| crystal | symmetry | method | result |
|---|---|---|---|
| trigonal GeO2(10-11) grown on TiO2(100) [P4_2/mnm] | - | r²SCAN+rVV10 | shortest distance across the interface 1.77 Å |
| C10H18CaCl2N2O4 | P21/c | r²SCAN+rVV10 | formation enthalpy -0.61 eV/atom |
| NaBaAs | P-62m, #189 | DFT-HSE06 | calculated direct band gap 1.39 eV; bandgap calculated with spin–orbit coupling (SOC) 1.37 eV |
| AgZnAsO4 | I-4 | DFT-r2SCAN | elastic stiffness C11 83.1 GPa; elastic stiffness C12 61.8 GPa; elastic stiffness C13 41.4 GPa; elastic stiffness C33 38.9 GPa; elastic stiffness C44 20.7 GPa; elastic stiffness C66 22.9 GPa |